Calculated properties

LaH(CN$_{2}$) (space group P2$_{1}$/m, #11) | HSE06 | theoretical E$_{g}$: 4.13 eV